First-principles data

Y$_2$O$_4$ (#12) was studied in r2SCAN meta-GGA, where its electronic contribution to the dielectric constant from r2SCAN equals 3.88.

A fluorine dopant on an oxygen site in C$_6$H$_7$NO$_2$S (#7) (site at 0.65 0.28 0.61, multiplicity 2, Wyckoff letter a) was studied in r²SCAN+rVV10 with HSE06 band edges, where its zero-phonon line for electron capture in charge state +1 equals 2.56 eV and its classical barrier height E$_b$ for radiationless electron capture at defect charge +1 equals 0.13 eV.

Within r2SCAN meta-GGA, Ga$_2$Ca$_8$Si (#12) is found to have a cell volume per atom of 30.3 A^3/atom.

Th2S3 (Pnma) was studied in r2SCAN meta-GGA, where its 6d orbital population per Th atom (occupied states) equals 2.5, its 5f orbital population per Th atom (occupied states) equals 0.6, its occupied Th 5f band center relative to the Fermi level equals -3.01 eV, its 3p orbital population per S atom (occupied states) equals 4.4 and its occupied S 3p band center relative to the Fermi level equals -4.68 eV.

BiCuRb$_2$ (#63) was studied in HSE06 hybrid DFT (remark: without LO-TO splitting), where its top zone-centre optical mode equals 207 1/cm.

Free holes in InPS$_4$ (#82) was studied in r²SCAN + SOC, where its thermopower at 600 K for a doping level of 1e+18 cm⁻³ equals 677 μV K⁻¹, its thermopower at 600 K for a doping level of 1e+19 cm⁻³ equals 479 μV K⁻¹, its thermopower at 600 K for a doping level of 1e+20 cm⁻³ equals 288 μV K⁻¹ and its thermopower at 600 K for a doping level of 1e+21 cm⁻³ equals 135 μV K⁻¹.

CeHf3O8 (P1) was studied in r2SCAN meta-GGA (remark: signs depend on the cell's orientation), where its 32 component of the linear electro-optic tensor r equals -6.35 pm/V, its 22 component of the linear electro-optic tensor r equals 5.60 pm/V, its 12 component of the linear electro-optic tensor r equals -3.55 pm/V, its 11 component of the linear electro-optic tensor r equals -3.07 pm/V, its 33 component of the linear electro-optic tensor r equals 2.49 pm/V and its 43 component of the linear electro-optic tensor r equals -2.29 pm/V.

Au$_2$Pd$_3$V (#65) was studied in r2SCAN meta-GGA, where its electric field gradient (EFG) V$_{zz}$ at vanadium nuclei equals 2.80 ×10²¹ V/m², its asymmetry parameter η of the V EFG tensor equals 0.02, its V quadrupolar coupling magnitude equals 3.52 MHz and its max. NQR freq. (V) equals 0.754 MHz.